First-principles data

| Crystal | Space group | Theory | Result |
|---|---|---|---|
| GaAlP2 | Cm | DFT (PBEsol) | cell volume 486.9 Å³; number of formula units Z 6 |
| ZnCd | P-6m2 | DFT (PBE) | unit-cell volume 38.01 Å³; number of formula units Z 1 |
| Pt2Pd2Si | Cmmm | PET-OMat-S (machine-learned potential) | volume of the unit cell (10 atoms) 156.7 Å³ |
| Fe2Pd3Co4 | C2/m | PET-OMat-S (machine-learned potential) | unit cell volume 229.4 Å³; number of atoms in the cell 18 |